formula & space group & case & functional & result & expt. \\
\hline
Ta2MoPd & P4/mmm & - & r²SCAN & Bader volume averaged over Ta sites 15.1 Å³; Bader volume averaged over Mo sites 17.1 Å³; Bader volume averaged over Pd sites 19.0 Å³ & - \\
K2NdHoTe4 & P2/m & - & r2SCAN+rVV10 shifted to the HSE06 gap & refractive index in the long-wavelength limit 2.51; electronic contribution to the dielectric constant 6.31; index of refraction n for 589 nm light 2.85; static electronic birefringence 0.186; birefringence Δn at 589 nm 0.349; photon energy hν at the 1 per micron onset of direct absorption 2.66 eV & - \\
CeCu2Si2 & No. 139 & - & r2SCAN+rVV10 & unit-cell parameter a 4.050 Å; lattice parameter c 9.893 Å & a = 4.1, c = 9.924 Å (ThCr2Si2 type, powder, 300 K, X-ray diffraction) \\
LaNi2(110) (Fd-3m)/GeO2(10-11) (P3_121) interface & - & - & r2SCAN+rVV10 & minimum interfacial distance 2.26 Å; interfacial dipole -1.41 eV & - \\
MnBi2O6 & P-31m & - & PBEsol+U & electronic density of states near the Fermi level (within about 0.2 eV) 0.363 states/eV per atom; spin polarization ratio near the Fermi energy -9.76 %; maximum site-projected spin moment 3.387 μB & - \\
WTe2 (tungsten(IV) telluride) & No. 160 & - & r2SCAN+rVV10 & mean atomic volume 26 Å^3/atom & - \\
TaB & Cmcm & (150) surface & r²SCAN & electron work function 4.6 eV & TaB (Cmcm): work function = 2.89 eV \\
MgMn2N2 & No. 12 & (201) facet & r²SCAN & electron work function 3.6 eV & - \\
IrPb & No. 194 & - & PBEsol & electronic density of states near the Fermi level (within about 0.4 eV) 0.618 states/eV per atom & - \\
ScYN2 & No. 65 & - & PBEsol & density 5.248 g/cm3; average nearest-neighbor distance 2.282 Å; unit-cell parameter a 4.688 Å; lattice parameter b 13.98 Å; lattice parameter c 4.689 Å; mean bond length between the Y site and its 6 nearest neighbours 2.360 Å & - \\
BaLaGa3O7 & No. 35 & - & DD-r2SCANH with spin-orbit coupling & calculated bandgap energy 6.5 eV & - \\
Sc(IO3)3 (scandium(III) iodate) & No. 148 & - & r2SCAN+rVV10 & incompressibility 42 GPa & - \\